DFT results

[DFT (r2SCAN)] Ca2CdAs2 (Cm): magnetic moment per atom = 0.00 Bohr magnetons per atom
[DFT (PBEsol)] V2Co4PtGeSi4 (I4mm): magnetic moment per atom = 0.16 Bohr magnetons per atom
[hybrid DFT (HSE06)] Sc3CoIn2 (P4/mmm), (110) biaxial strain, ε = +2.4%: magnetic moment per atom = 0.11 Bohr magnetons per atom
[DFT (r2SCAN)] Mn5Fe2S8 (I4/mmm) (remark: the magnetic order is undecided): magnetic moment per atom = 0.87 Bohr magnetons per atom
[DFT (r2SCAN)] Fe5Al6 (Immm): magnetic moment per atom = 0.00 Bohr magnetons per atom
[rSCAN] LaZrMn4 (F-43m), (1,1) superlattice: magnetic moment per atom = 2.06 Bohr magnetons per atom
[r2SCAN+rVV10] Na3UTe4 (P2/c): magnetic moment per atom = 0.00 Bohr magnetons per atom
[DFT (r2SCAN)] Ni9AlGe2 (P4/mmm): magnetic moment per atom = 0.12 Bohr magnetons per atom
[r2SCAN+rVV10] ScIn2Se4 (R-3m): magnetic moment per atom = 0.00 Bohr magnetons per atom
[DFT (r2SCAN)] CdNpTiO6 (P-31c): magnetic moment per atom = 0.11 Bohr magnetons per atom
[r2SCAN+rVV10] lithium gallium ditelluride (LiGaTe2) (P3m1): magnetic moment per atom = 0.00 Bohr magnetons per atom
[DFT (r2SCAN)] LuCoSn (Pnma): magnetic moment per atom = 0.00 Bohr magnetons per atom